When SrPt2Au3 in P6/mmm is calculated with r2SCAN, the electronic density of states at the Fermi level N(E<sub>F</sub>) is 0.37 per eV per atom.

When electrons in AlGaAg<sub>2</sub>Te<sub>4</sub> in I-4 is calculated with HSE06 + SOC, the maximum power factor divided by relaxation time at 300 K is 3.9 ×10¹⁰ W/(m K² s), the maximum power factor divided by relaxation time at 600 K is 12 ×10¹⁰ W/(m K² s) and the maximum power factor divided by relaxation time at 900 K is 23 ×10¹⁰ W/(m K² s).

When Ba3Sb2 in Pnma is calculated with r2SCAN+rVV10, the average volume per atom is 43.3 Å3/atom.

When BiTeSe<sub>3</sub> in P2<sub>1</sub>/m is calculated with r2SCAN+rVV10, the total DOS at the Fermi energy calculated with SOC is 0.33 per eV per atom.

We ran r2SCAN on LuBaF<sub>5</sub> in C2/c and found that its effective electron mass in the b direction is 0.56 m_e, its electron effective mass m<sub>e</sub>* at 16° from a is 0.60 m_e and its m<sub>e</sub>* at 16° from the ab-plane normal is 0.63 m_e.

When AgInS<sub>2</sub> (110) (I-42d) covered by Ta<sub>2</sub>C (0001) (P-3m1) is calculated with r2SCAN+rVV10, the shortest nearest-neighbour distance across the interface is 2.45 Å and the interface dipole barrier is 0.26 eV.

We ran r2SCAN on Sc2Pd4GaSi in Amm2 and found that its Fermi-level DOS projected onto Sc 3d orbitals (per eV per Sc atom) is 0.50, its Fermi-level DOS projected onto Pd 4d orbitals (per eV per Pd atom) is 0.11, its Fermi-level DOS projected onto Ga 4s orbitals (per eV per Ga atom) is 0.028, its Fermi-level DOS projected onto Ga 4p orbitals (per eV per Ga atom) is 0.35 and its Fermi-level DOS projected onto Si 3p orbitals (per eV per Si atom) is 0.30.

We ran r2SCAN + SOC on Cr<sub>2</sub>SrAs<sub>2</sub> in I4/mmm and found that its magnetocrystalline anisotropy energy per unit volume is 0.72 MJ/m³ and its MAE is 0.23 meV per magnetic atom.